Computed values

| compound | space group | method | isobaric heat capacity C_p at room temperature (PBEsol) [J/(mol K)] |
|---|---|---|---|
| EuHfZr2N4 | R3m | PBEsol, quasi-harmonic to first order, at constant pressure, with the electrons' part, if any | 165.6 |
| Sc3P | Pnma | PBEsol, quasi-harmonic to first order, at constant pressure, with the electrons' part, if any | 95.6 |
| CuPN2 | I-42d | PBEsol, quasi-harmonic to first order, at constant pressure, with the electrons' part, if any | 65.6 |
| PrBr | P63/mmc | PBEsol, quasi-harmonic to first order, at constant pressure | 52.2 |